Calculated properties

Pt5 Zr1 (Cmmm, #65) by r²SCAN → DOS at the Fermi level (SOC included) 0.64 per eV per atom, atomisation energy per atom including spin-orbit effects 5.95 eV per atom
Ca3 N6 Np2 Pa1 (C2/m, #12) by r²SCAN → DOS at the Fermi level (SOC included) 0.20 per eV per atom
Au1 Ba2 Ga3 (Fmmm, #69) by r²SCAN → DOS at the Fermi level (SOC included) 0.53 per eV per atom
Au1 Rh2 Ta1 (Pmmn, #59) by r²SCAN → DOS at the Fermi level (SOC included) 0.54 per eV per atom
Au4 Ga3 In1 Y2 (P-4m2, #115) by r²SCAN → DOS at the Fermi level (SOC included) 0.42 per eV per atom
Hg2Pt3SnS6 (P-3m1) by r²SCAN → DOS at the Fermi level (SOC included) 0.12 per eV per atom
VRu2Ir (P1) by r²SCAN → DOS at the Fermi level (SOC included) 0.66 per eV per atom, atomisation energy per atom including spin-orbit effects 6.12 eV per atom
Au1 N1 Sc1 Ti2 (P4/mmm, #123) by r²SCAN → DOS at the Fermi level (SOC included) 0.30 per eV per atom
Ga1 Te4 V2 (C2/m, #12) by r2SCAN+rVV10 → DOS at the Fermi level (SOC included) 0.35 per eV per atom
In3 Pt2 Sc1 Ti2 (Amm2, #38) by r²SCAN → DOS at the Fermi level (SOC included) 0.48 per eV per atom
Hf1 Nb2 Zn1 (P4/mmm, #123) by r²SCAN → DOS at the Fermi level (SOC included) 0.72 per eV per atom, atomisation energy per atom including spin-orbit effects 5.09 eV per atom
Ca2 Fe1 Ge3 Pt4 (P-4m2, #115) by r²SCAN → DOS at the Fermi level (SOC included) 0.59 per eV per atom
Au8 Sn2 Zn1 (C2/m, #12) by r²SCAN → DOS at the Fermi level (SOC included) 0.29 per eV per atom
Ni2 Sb3 (R-3c, #167) by r²SCAN → DOS at the Fermi level (SOC included) 0.48 per eV per atom
Co1 Hf1 (Cmcm, #63) by r²SCAN → DOS at the Fermi level (SOC included) 0.34 per eV per atom, atomisation energy per atom including spin-orbit effects 5.67 eV per atom
Ir1 W1 Zn1 (P4/nmm, #129) by r²SCAN → DOS at the Fermi level (SOC included) 0.33 per eV per atom, atomisation energy per atom including spin-orbit effects 5.35 eV per atom